With MACE-MPA-0 (machine-learned potential), we obtain for NiTl6 in P4/mmm a volume of the unit cell (7 atoms) of 194.7 Å³.
With DFT-r2SCAN, we obtain for tetragonal Nb3TaO5 in No. 119 a cell volume (Z = 4) of 442.1 Å³.
Calculations on tetragonal Al8Fe4Lu in No. 139 with DFT-PBE yield a unit cell volume of 375.2 Å³ and a number of formula units Z of 2.
Calculations on rhombohedral NbScMg2O6 in No. 146 with DFT-r2SCAN yield a volume of the conventional unit cell (hexagonal axes) of 329.2 Å³ and a number of atoms in the cell of 30.
Calculations on trigonal CaRbSbCl6 in No. 149 with DFT-HSE06 yield a volume of the conventional unit cell (Z = 1) of 313.9 Å³ and a volume per atom of 34.88 Å³.
Calculations on orthorhombic CaY4AgSiBi in No. 69 with DFT-PBEsol yield a volume of the unit cell (64 atoms) of 1658 Å³.
With optPBE-vdW, we obtain for monoclinic Al2GaBSb4 in No. 6 a cell volume (8 atoms) of 217.9 Å³ and a volume per atom of 27.24 Å³.
With r2SCAN+rVV10, we obtain for trigonal SnPtIrSiSb in No. 164 a conventional cell volume of 202.2 Å³ and a number of formula units Z of 2.
With MACE-MPA-0+D3(BJ) (machine-learned potential), we obtain for CsKO8BrCl in R3m a unit cell volume (hexagonal axes) of 661.6 Å³ and a number of formula units Z of 3.
Calculations on rhombohedral Zn8MgSc3 in No. 160 with DFT-r2SCAN yield a conventional cell volume (hexagonal axes, 36 atoms) of 591.5 Å³.
With DFT-PBE, we obtain for cubic AlOs2Mo in No. 225 a volume of the conventional unit cell (Z = 4) of 231.1 Å³.
With DFT-PBEsol, we obtain for cubic In2PdLi in No. 225 a cell volume V of 275.4 Å³ and a number of formula units Z of 4.
Calculations on corundum-type gallium oxide with SevenNet-l3i5+D3(BJ) (machine-learned potential) yield a cell volume (hexagonal axes, Z = 6) of 296.9 Å³.
With DFT-r2SCAN, we obtain for hexagonal AlIrMg2 in No. 194 a unit cell volume (8 atoms) of 138.5 Å³ and a volume per atom of 17.31 Å³.
Calculations on orthorhombic Al4PAs2Sb in No. 25 with rev-vdW-DF2 yield a unit cell volume of 194.6 Å³, a number of atoms in the cell of 8 and a volume per atom of 24.33 Å³.
With DFT-r2SCAN, we obtain for rhombohedral ZrTh3Sr4N8 in No. 166 a unit cell volume (hexagonal axes, 48 atoms) of 832.3 Å³.
With DFT-PBEsol, we obtain for cubic W7Ta in No. 229 a volume of the conventional unit cell (Z = 2) of 253.7 Å³ and a volume per atom of 15.86 Å³.
With MACE-MPA-0 (machine-learned potential), we obtain for rock-salt SrSe in Fm-3m a unit cell volume (8 atoms) of 249.9 Å³ and a volume per atom of 31.24 Å³.
With DFT-r2SCAN, we obtain for tetragonal VTi in No. 129 a volume of the conventional unit cell of 63.40 Å³ and a number of formula units Z of 2.
Calculations on tetragonal Nb2CaSrO6 in No. 123 with LDA+U yield a volume of the conventional unit cell of 124.9 Å³, a number of formula units Z of 1 and a volume per atom of 12.49 Å³.
Calculations on rhombohedral CuRb3O2 in No. 167 with SevenNet-0 (machine-learned potential) yield a unit-cell volume (hexagonal axes) of 880.0 Å³, a number of formula units Z of 6 and a volume per atom of 24.44 Å³.
Calculations on hexagonal niobium diselenide in No. 194 with r2SCAN+D3(BJ) yield a cell volume of 259.9 Å³ and a number of formula units Z of 4.
With r2SCAN+rVV10, we obtain for monoclinic HgCu2SiTe2Se2 in No. 5 a volume of the conventional unit cell of 396.5 Å³ and a number of atoms in the cell of 16.
With MACE-MPA-0 (machine-learned potential), we obtain for hexagonal NbTaC2 in No. 187 a cell volume V of 52.24 Å³, a number of formula units Z of 1 and a volume per atom of 13.06 Å³.